## WO2F2 (Pmc21)
r2SCAN+rVV10 results
remark: The exfoliation energy lies outside the usual range, so it may be wrong
monolayer ionization energy: 9.13 eV
monolayer electron affinity: 6.28 eV
layer height h from lowest to highest nucleus: 3.61 Å
relaxation strain of the exfoliated layer: 0.0 %
interlayer spacing in the crystal: 6.46 Å
shortest distance between atoms in adjacent layers: 2.84 Å

## monoclinic Sr2CdO2Br2 (C2/m)
r2SCAN meta-GGA results
energy separation ΔE to the next valence band: 0.03 eV